Computed values

- BaSe3 in P-421m, As on Se's site, site 2c at 0 0.5 0.17: DD-RSH-CAM transition level above valence band (+1/0) 0.65 eV, transition level below conduction band (+1/0) 1.50 eV, transition level above valence band (0/-1) 1.14 eV, transition level below conduction band (0/-1) 1.01 eV
- Ba8In8O19 in Cm, C on O's site, site 4b at 0.28 0.39 0.22: HSE06 transition level above valence band (+4/+3) 0.32 eV, transition level below conduction band (+4/+3) 2.19 eV, transition level above valence band (+3/+2) 1.02 eV, transition level below conduction band (+3/+2) 1.49 eV, transition level above valence band (+2/+1) 1.67 eV, transition level below conduction band (+2/+1) 0.84 eV
- YSc3O6 in P21/m, Mg on Sc's site, site 2e at 0.45 0.25 0.33: r2SCAN with HSE06 band edges transition level above valence band (0/-1) 0.63 eV, transition level below conduction band (0/-1) 3.64 eV
- rosiaite-type calcium metaantimonate, Tm_Ca center: HSE06 (remark: further charges may be stable; 4f levels left out) transition level above valence band (+1/0) 4.71 eV, transition level below conduction band (+1/0) 0.07 eV